Calculated properties

Calculations on Na4BaO3 (Imm2) with HSE yield a net magnetic moment μ of 0.00 μB per atom.
Calculations on ZnLiNaS₂ (P3m1) with r²SCAN yield a formation energy of -1.26 eV/atom.
Calculations on GaAl₂N₃ (Immm) with GGA-PBEsol yield a reciprocal of the direction-averaged inverse hole effective mass of 0.718 m_e, a polycrystalline shear modulus in the Voigt-Reuss-Hill approximation of 197.1 GPa, a Hill Young's modulus E_H of 469.6 GPa, a polycrystalline Poisson's ratio ν (Hill average) of 0.191 and a v_L (polycrystal) of 9.875 km/s.
With rev-vdW-DF2, we obtain for WB₂Se₃S (P3m1) a cell volume per atom of 17.4 A^3/atom.